Simulation summary

With r²SCAN, we obtain for a (010) slab of beta′-molybdenum trioxide (outermost layer 2 O, subsurface Mo2O3) a γ_surf of 0.3 J/m^2. With r²SCAN, we obtain for Rh9Si5Y4 (R-3m) a density of 8.05 g/cm³, an energy above the lowest-energy combination of other phases of 27 meV per atom, an E_coh of 6.00 eV per atom and a DOS at the Fermi level of 0.44 per eV per atom.